Simulation summary

Crystal  Space group  Functional  Energy below which phonons contribute half of the electrical resistivity at 77 K [meV]
BaPt  P63/mmc, #194  PBEsol + spin-orbit coupling  7.2
LaMgZn2In  I-4m2, #119  r2SCAN meta-GGA  11
Li5Tl2  R-3m, #166  PBEsol + spin-orbit coupling  5.4
YRuSi  Pnma, #62  r2SCAN meta-GGA  15
Cu4Si  I4/m, #87  r2SCAN meta-GGA  15
Sr3Ir4Sn4  I-43m, #217  r2SCAN meta-GGA  11
C15 LaRh2  Fd-3m, #227  r2SCAN meta-GGA  11
BaCu2Ga  R-3m, #166  r2SCAN meta-GGA  7.5